Simulation summary

CuWO₃ in #8 by DFT (r2SCAN) -> magnetic moment 0.00 μB per formula unit
FeCo₂PdN in #123 by SCAN -> magnetic moment 6.65 μB/formula unit